Simulation summary

Crystal; Symmetry; Case; Theory; Calculated band gap [eV]
ordered In0.75Ga0.25Se0.75S0.25; R3m; -; B3PW91; 1.52
MgCN2; R-3m; +0.5% biaxial strain in the (11-20) plane; DFT (r2SCAN); 4.19
Ir3 Mg1 Sc2; Cmmm; -; DFT (r2SCAN); 0.00
C2 W1; R-3m; -; hybrid DFT (HSE06); 0.00
CsCd4As3; P4/mmm; -; hybrid DFT (HSE06); 0.82
CuAl6; I4/mmm; -2.25% biaxial strain in the (001) plane; WC; 0.00
Hg1 Mn1 O8 Tc2; P-3m1; -; hybrid DFT (HSE06); 1.95
ordered MgS0.25Se0.25Te0.5; P3m1; -; DFT (r2SCAN); 2.36